First-principles data

r2SCAN+U predicts that WO3 (space group #168) (temperature: 300) has a lattice thermal conductivity in its best direction at 300 K by the Boltzmann equation in r2SCAN+U of 9.41 W/(m K), a mean lattice thermal conductivity with one isotope of each element at 300 K by the Boltzmann equation in r2SCAN+U of 5.09 W/(m K), a share of the heat-carrying phonons' scattering that is by four-phonon collisions at 300 K by the Boltzmann equation in r2SCAN+U of 6.6 %, a free path beyond which half of the heat is carried at 300 K by the Boltzmann equation in r2SCAN+U of 21.7 nm, a lattice thermal conductivity along a at 300 K by the Boltzmann equation in r2SCAN+U of 2.79 W/(m K) and a lattice thermal conductivity along b at 300 K by the Boltzmann equation in r2SCAN+U of 2.79 W/(m K).